Computed values

When the Tm_Li defect in monoclinic LiAl(NH₂)₄ (lithium aluminum amide) [P2₁/c] is calculated with r²SCAN+rVV10 with HSE06 band edges (remark: further charges may be stable; 4f levels left out), the E(2+/1+) - E_VBM is 3.32 eV, the E_CBM - E(2+/1+) is 1.69 eV, the E(1+/0) - E_VBM is 4.72 eV and the E_CBM - E(1+/0) is 0.28 eV. When Al on Zn's site in CsTmZnTe3 [Cmcm] is calculated with r²SCAN+rVV10 with HSE06 band edges (remark: 4f levels left out), the E(1+/1−) - E_VBM is 1.93 eV and the E_CBM - E(1+/1−) is 0.16 eV. We ran r2SCAN on the Fᵢ-S_O complex in monoclinic hafnium(IV) oxide (remark: S_O–F_i(+6) can rearrange into a lower defect; S_O–F_i(+6) may not be converged; S_O–F_i(+5) can rearrange into a lower defect; the host may rearrange around S_O–F_i(+5); S_O–F_i(+5) may not be converged; S_O–F_i can rearrange into a lower defect) and found that its E(6+/5+) - E_VBM is -0.37 eV. When the V_Ga-Ge_Ga complex in wurtzite gallium mononitride [P6₃mc] is calculated with r2SCAN, the E(1+/0) - E_VBM is 0.42 eV, the E(0/1−) - E_VBM is 1.01 eV and the E(1−/2−) - E_VBM is 1.43 eV. We ran r²SCAN+rVV10 with HSE06 band edges on the Sᵢ defect in 4H-stannic sulfide [P6₃mc] (remark: further charges may be stable) and found that its E(4+/3+) - E_VBM is 0.61 eV, its E_CBM - E(4+/3+) is 1.54 eV, its E(3+/2+) - E_VBM is 0.80 eV, its E_CBM - E(3+/2+) is 1.35 eV, its E(2+/0) - E_VBM is 1.13 eV and its E_CBM - E(2+/0) is 1.02 eV. When the Li_Sr defect in monoclinic Sr(SCN)₂ (strontium thiocyanate) [C2/c] is calculated with DD-RSH-CAM (remark: further charges may be stable), the E(0/1−) - E_VBM is 1.47 eV and the E_CBM - E(0/1−) is 5.06 eV. When the F_S defect in 2H-tungsten(IV) sulfide is calculated with HSE06, the E(1+/0) - E_VBM is 0.58 eV, the E_CBM - E(1+/0) is 1.08 eV, the E(0/1−) - E_VBM is 1.55 eV and the E_CBM - E(0/1−) is 0.11 eV. When the As_O defect in HfZrO₄ (hafnium zirconate) [P2₁] (position 2a, x/a = 0.43, y/b = 0.14, z/c = 0.37) is calculated with HSE06 (remark: further charges may be stable), the E(3+/1+) - E_VBM is 2.58 eV, the E_CBM - E(3+/1+) is 3.15 eV, the E(1+/0) - E_VBM is 3.29 eV, the E_CBM - E(1+/0) is 2.44 eV, the E(0/1−) - E_VBM is 3.32 eV and the E_CBM - E(0/1−) is 2.42 eV. We ran HSE06 on N on O's site in AgZnPO4 [P21] (site 2a at 0.23 0.17 0.68) (remark: further charges may be stable) and found that its E(0/1−) - E_VBM is 2.12 eV and its E_CBM - E(0/1−) is 1.77 eV. We ran DD-RSH-CAM on the Nb_Mo defect in 3R-molybdenum(IV) selenide and found that its E(0/1−) - E_VBM is 0.08 eV and its E_CBM - E(0/1−) is 1.29 eV. When As on Si's site next to a vacancy of Si in α-quartz SiO2 [P3221] is calculated with r2SCAN (remark: As_Si–v_Si(-1) has rearranged away from the named sites; the host may rearrange around As_Si–v_Si(-1); As_Si–v_Si(-3) may not be converged), the E(1−/3−) - E_VBM is 4.18 eV. When the In_Cd defect in tetragonal Cd₄Te₂SeS [I-42m] is calculated with HSE06, the E(1+/0) - E_VBM is 1.36 eV and the E_CBM - E(1+/0) is 0.01 eV. We ran r²SCAN+rVV10 with HSE06 band edges on F on Te's site in AgCuAl2Te4 [I-4] and found that its E(1+/1−) - E_VBM is 1.10 eV, its E_CBM - E(1+/1−) is 1.02 eV, its E(1−/2−) - E_VBM is 1.97 eV and its E_CBM - E(1−/2−) is 0.15 eV. When the Al_Si defect in monoclinic ZnSiAsP [Cc] is calculated with r²SCAN with HSE06 band edges, the E(0/1−) - E_VBM is 0.03 eV and the E_CBM - E(0/1−) is 1.78 eV. When the Se_S defect in orthorhombic Mg₂ZnSe₂S [Cmc2₁] is calculated with DD-RSH-CAM, the E(1+/0) - E_VBM is 0.09 eV and the E_CBM - E(1+/0) is 4.30 eV. When Mg on Al's site in ZnAl10O16 [R3m] (site 3a at 0 0 0.62) is calculated with r²SCAN with HSE06 band edges (remark: further charges may be stable), the E(0/1−) - E_VBM is 1.29 eV and the E_CBM - E(0/1−) is 5.11 eV. When the F_O defect in CNAS (Ca₃Al₃NbSi₂O₁₄) (2d site at (1/3, 2/3, 0.78)) is calculated with r²SCAN with HSE06 band edges (remark: further charges may be stable), the E(1+/0) - E_VBM is 4.35 eV and the E_CBM - E(1+/0) is 1.24 eV. We ran HSE06 on the N_O defect in monoclinic BaSi(PO₄)₂ [C2/m] (8j site at (0.02, 0.25, 0.33)) (remark: further charges may be stable) and found that its E(0/1−) - E_VBM is 2.72 eV and its E_CBM - E(0/1−) is 4.67 eV. When the V_Ga defect in tetragonal Sr₂GaTaO₆ (strontium gallium tantalate) [I4/m] is calculated with HSE06, the E(1+/3−) - E_VBM is 1.30 eV and the E_CBM - E(1+/3−) is 4.37 eV. When the K_Ba defect in monoclinic RbBaScSi₃O₉ [P2₁/c] is calculated with r²SCAN with HSE06 band edges (remark: further charges may be stable), the E(0/1−) - E_VBM is 1.48 eV and the E_CBM - E(0/1−) is 5.02 eV. When the V_Ga defect in tetragonal Ga₂SbP [I-42d] is calculated with r²SCAN with HSE06 band edges, the E(1+/1−) - E_VBM is 0.40 eV, the E_CBM - E(1+/1−) is 1.20 eV, the E(1−/2−) - E_VBM is 0.60 eV, the E_CBM - E(1−/2−) is 0.99 eV, the E(2−/3−) - E_VBM is 0.75 eV and the E_CBM - E(2−/3−) is 0.85 eV. When the Hᵢ defect in monoclinic Al₄GeO₈ [C2/m] is calculated with DD-RSH-CAM, the E(1+/1−) - E_VBM is 6.03 eV and the E_CBM - E(1+/1−) is 2.11 eV. We ran r²SCAN with HSE06 band edges on the Nb_Cu defect in orthorhombic Cu₃NbSe₂S₂ [Cmm2] (position 2a, x/a = 0, y/b = 0, z/c = 0) and found that its E(2+/1+) - E_VBM is 0.21 eV, its E_CBM - E(2+/1+) is 2.11 eV, its E(1+/0) - E_VBM is 1.12 eV, its E_CBM - E(1+/0) is 1.20 eV, its E(0/1−) - E_VBM is 1.95 eV and its E_CBM - E(0/1−) is 0.37 eV. We ran r²SCAN with HSE06 band edges on the Tb_Li defect in monoclinic LiGaW₂O₈ [P2/c] (remark: 4f levels left out) and found that its E(2+/1+) - E_VBM is 3.59 eV and its E_CBM - E(2+/1+) is 1.09 eV. When the Vac_O defect in monoclinic CaV₂O₆ (calcium metavanadate) [C2/m] (4i site at (0.09, 0, 0.73)) is calculated with HSE06 (remark: further charges may be stable), the E(2+/1+) - E_VBM is 1.92 eV and the E_CBM - E(2+/1+) is 2.58 eV. When the Oᵢ-V_Si complex in beta-trisilicon tetranitride [P6₃/m] is calculated with r2SCAN (remark: the host may rearrange around v_Si–O_i(-5); v_Si–O_i(-5) may not be converged; the host may rearrange around v_Si–O_i(-6); v_Si–O_i(-6) may not be converged; v_Si–O_i can rearrange into a lower defect), the E(5−/6−) - E_VBM is 3.69 eV. We ran HSE06 on the Oᵢ defect in wolframite-type magnesium molybdate and found that its E(2+/1+) - E_VBM is 1.15 eV, its E_CBM - E(2+/1+) is 2.80 eV, its E(1+/0) - E_VBM is 1.55 eV, its E_CBM - E(1+/0) is 2.40 eV, its E(0/2−) - E_VBM is 3.34 eV and its E_CBM - E(0/2−) is 0.61 eV. We ran DD-RSH-CAM on the V_S defect in triclinic K₂Au₂SnS₄ [P-1] (2i site at (0.21, 0.5, 0.26)) (remark: further charges may be stable) and found that its E(2+/0) - E_VBM is 1.43 eV and its E_CBM - E(2+/0) is 2.03 eV. We ran DD-RSH-CAM on the Hᵢ defect in rhombohedral Li₇NbO₆ [R3] (remark: The perfect crystal gains by a distortion that a defect or a carrier set off in another calculation, so it is probably unstable at 0 K, and these numbers are for the undistorted form) and found that its E(1+/0) - E_VBM is 5.13 eV, its E_CBM - E(1+/0) is 2.14 eV, its E(0/1−) - E_VBM is 6.03 eV and its E_CBM - E(0/1−) is 1.24 eV. We ran r²SCAN+rVV10 with HSE06 band edges on Al vacancy in AuAlSe2 [Ibam] and found that its E(0/1−) - E_VBM is 0.07 eV, its E_CBM - E(0/1−) is 1.97 eV, its E(2−/3−) - E_VBM is 1.18 eV and its E_CBM - E(2−/3−) is 0.86 eV. We ran HSE06 on Si on Ga's site in Y4Ga2O9 [P21/c] (site 4e at 0.45 0.17 0.12) and found that its E(1+/1−) - E_VBM is 4.25 eV and its E_CBM - E(1+/1−) is 1.09 eV. When the Mg_Ga defect in orthorhombic Ga₅As₃Se₃ [Pmm2] (at (x, y, z) = (0, 0.34, 0.01), Wyckoff 2g) is calculated with HSE06 (remark: further charges may be stable), the E(1+/0) - E_VBM is 0.27 eV, the E_CBM - E(1+/0) is 1.20 eV, the E(0/1−) - E_VBM is 0.44 eV and the E_CBM - E(0/1−) is 1.03 eV.